Computed values

| formula | symmetry | method | result |
|---|---|---|---|
| Sn$_3$HgPb$_2$S$_6$ | #12 | SevenNet-l3i5 (machine-learned potential) | unit cell volume (24 atoms) 646.4 Å³ |
| Mn$_2$F$_7$ | #5 | r2SCAN+U | unit cell volume (36 atoms) 426.6 Å³ |
| WV$_6$Se$_{10}$S$_4$ | #146 | r2SCAN+rVV10 | unit cell volume (hexagonal axes) 1242 Å³; number of atoms in the cell 63 |
| Bi$_2$O$_2$Se | #139 | DFT-PBE | unit cell volume 190.6 Å³; number of formula units Z 2; volume per atom 19.06 Å³ |